DFT results

formula & space group & theory & DOS at E_F [per eV per atom] \\
\hline
Y4AsS2 & C2/m & r2SCAN & 0.45 \\